Calculated properties

According to r2SCAN+rVV10, Ba<sub>2</sub>CeNpS<sub>6</sub> (P2<sub>1</sub>/c, #14) has an effective hole mass along a direction tilted 15° from the normal to the a–b plane of 1.9 m₀, an effective mass of holes in the b direction of 2.6 m₀ and an effective mass of holes at 15° to the a-axis of 4.4 m₀.

At the mTASK level, Li<sub>2</sub>LaSbTe<sub>3</sub>S (Pm, #6) shows a computed smallest direct gap of 2.128 eV.

According to r²SCAN, InNbB<sub>2</sub>O<sub>6</sub> (Pmn2<sub>1</sub>, #31) has an E_above_hull of 55 meV/atom, a cohesive energy of 6.25 eV/atom and a density ρ of 3.83 g/cc.

At the r²SCAN level, BaSr2Ti2O7 (I4/mmm) shows an energy separation between the two highest valence bands of 0.00 eV.

At the r²SCAN level, Ti<sub>3</sub>Se<sub>5</sub> (P-1, #2) shows an enthalpy of formation of -1.34 eV/atom.

According to r²SCAN, Gd<sub>3</sub>In (Pm-3m, #221) has a partial DOS of Gd 5d states at E<sub>F</sub> per eV and Gd atom of 0.73, a partial DOS of Gd 4f states at E<sub>F</sub> per eV and Gd atom of 0.026, a partial DOS of In 5s states at E<sub>F</sub> per eV and In atom of 0.009 and a partial DOS of In 5p states at E<sub>F</sub> per eV and In atom of 0.23.

At the r²SCAN level, Ti2FeNiIr2Al2 (P-4m2) shows an Al NQCC (absolute value) of 1.13 MHz and a maximum aluminum nuclear quadrupole resonance (NQR) frequency of 0.306 MHz.

At the r2SCAN+rVV10 level, CsK<sub>2</sub>BP<sub>2</sub> (C2/c, #15) shows a Bader volume averaged over Cs sites of 39.5 Å^3, a Bader volume averaged over K sites of 23.5 Å^3, a Bader volume averaged over B sites of 20.1 Å^3 and a Bader volume averaged over P sites of 40.0 Å^3.